Calculated properties

| Crystal | Space group | System | Functional | Remark | Result |
|---|---|---|---|---|---|
| ZrCu2In | - | (110)-oriented film, ca. 9 Å thick, outermost copper exchanged for silver | HSE | - | calculated band gap 0.00 eV |
| KMo3Se3 | P63/m, hexagonal | - | r2SCAN + SOC | The undoped crystal's own electrons and holes change the coefficient by 10 μV/K or more up to 10²⁰ per cm³ at 300 K, up to 10²⁰ at 600 K and up to 10²⁰ at 900 K, and the second set's often at heavier doping and lower temperature too. Those values, of which some even have their sign reversed, hang on the overlap, and on giving electrons and holes the same relaxation time. r2SCAN can close a real gap. HSE06 gives these bands no gap | undoped Seebeck coefficient (a, 300 K) 13 μV/K; undoped Seebeck coefficient (a, 600 K) -91 μV/K; undoped Seebeck coefficient (a, 900 K) -189 μV/K; undoped Seebeck coefficient (c, 300 K) -1 μV/K; undoped Seebeck coefficient (c, 600 K) -2 μV/K; undoped Seebeck coefficient (c, 900 K) -7 μV/K |
| Na4Pm3SmS8 | R-3m, rhombohedral | - | r²SCAN | - | nearest neighbours (Sm–S) 2.81 Å; nearest neighbours (Pm–S) 2.82 Å; nearest neighbours (Na–S) 2.94 Å |
| CaSc5Se6 | C2/m, monoclinic | - | r²SCAN | - | wavelength (dip in reflectance) 490 nm; reflectance (dip in reflectance) 5 % |
| Ca4Bi2O | I4/mmm | +0.5% uniaxial strain along [100] | WC | - | mean electron effective mass 0.19 electron masses |
| non-crystalline silicon aluminum oxynitride (Si0.52Al0.48O1.28N0.32) | - | - | r2SCAN+rVV10 | a learned potential made the glass | Cahill-Pohl minimum thermal conductivity at 300 K 1.3 W/(m K); Cahill-Pohl minimum thermal conductivity at high temperature 1.7 W/(m K); longitudinal speed of sound 7.37 km/s; transverse speed of sound 4.18 km/s |
| Li2IrBr2Cl4 | P-1, triclinic | - | r2SCAN+D3(BJ) | - | density of states within about 0.2 eV of the Fermi level 0.764 states/eV per atom |
| YAl3N4 | R3m, rhombohedral | - | r²SCAN | doubtful: the cell is unstable against strain in DFT | elastic constant C11 259.6 GPa; elastic constant C12 144.7 GPa; elastic constant C13 78.68 GPa; elastic constant C33 413.1 GPa; elastic constant C44 -233.0 GPa |
| Mn2In3 | P4/m, tetragonal | - | r²SCAN | not the ground state | density of states within about 0.2 eV of the Fermi level 0.512 states/eV per atom; spin polarisation near the Fermi level -29.79 %; largest spin moment on one atom 4.213 μB |
| ZrReSi | P4/nmm, tetragonal | (001) face | r²SCAN | - | surface energy 1.53 J/m² |
| P-phase Cu2MoS4 | - | - | r2SCAN+rVV10 shifted to the HSE06 gap | - | refractive index at 589 nm (across c) 3.24; refractive index at 589 nm (along c) 2.81 |
| Pt3Au2 | P-3m1, trigonal | - | PET-MAD-S 1.6 (machine-learned potential) | - | lowest optical phonon at the zone centre (negative if imaginary) 20.29 cm⁻¹ |
| CaZr2Zn6 | P6/mmm, hexagonal | - | r²SCAN | - | density of states within about 0.4 eV of the Fermi level 0.623 states/eV per atom |
| Zn3BeO4 | Pmn21, orthorhombic | beryllium-site vacancy (V_Be), in the growth limit that most favours this defect | r2SCAN with HSE06 band edges | - | formation energy with Fermi level at valence band top (charge +3) 3.67 eV; formation energy with Fermi level at valence band top (charge +2) 3.74 eV; formation energy with Fermi level at valence band top (charge +1) 4.39 eV; formation energy with Fermi level at valence band top (charge -1) 5.72 eV; formation energy with Fermi level at valence band top (charge -2) 7.73 eV |
| InAs/Al0.375In0.625As on a (001) In0.81Al0.19As substrate | - | - | HSE06 + SOC | - | electron barrier from the first layer into the second 0.491 eV; hole barrier from the first layer into the second 0.235 eV; calculated first layer's gap 0.313 eV; calculated second layer's gap 1.04 eV |
| BaLa2Ti3O10 | Cmcm, orthorhombic | - | r²SCAN | - | strongest infrared line 126 cm-1; strongest infrared line's intensity 2457 km/mol; total infrared intensity 24113 km/mol; highest polar longitudinal frequency 880 cm-1 |
| CaRhP | I41md, tetragonal | - | r²SCAN | - | interband ε2 (3 eV) 7.6; interband ε2 (5 eV) 4.4 |
| RhSnSbO6 | P42nm | - | r²SCAN | - | distance to the next valence band 0.00 eV |
| Nb2Se3S | P3m1 | - | r2SCAN+rVV10 | - | volume 21.6 Å³ per atom |
| Cu2TlAlSe2S2 | P1, triclinic | - | GW (G₀W₀@r2SCAN) | - | calculated band gap 0.41 eV |
| Nb6CP2 | C2/m, monoclinic | titanium dopant on a niobium site (Ti_Nb) (14-fold site), substituted fraction x = 1/18 | HSE | - | density of states within about 0.4 eV of the Fermi level 0.346 states/eV per atom |
| LiNbO2 | P63/mmc | O vacancy, in the growth that favours it most | r2SCAN with HSE06 band edges | - | formation energy with Fermi level at valence band top (charge 0) 0.95 eV; formation energy with Fermi level at valence band top (charge -1) 2.60 eV; formation energy with Fermi level at valence band top (charge -2) 4.77 eV |
| La3Mo4O16F | P-1, triclinic | lanthanum-site vacancy (V_La), lattice site 2i, frac. coords [0.11, 0.16, 0.24] | r2SCAN with HSE06 band edges | - | unpaired electrons (charge +2) 1; unpaired electrons (charge +1) 2; unpaired electrons (charge -3) 0.00 |
| Gd2(BO3)F3 | P21/c | - | r²SCAN | - | hole mass (along c) 3.5 m_e; hole mass (along b) 10 m_e |